{"compound": "Ag9Ga2Sn", "space_group": "P-3m1, #164", "method": "DFT (r2SCAN)", "volume of the unit cell [Å³]": 211.3, "number of formula units Z": 1}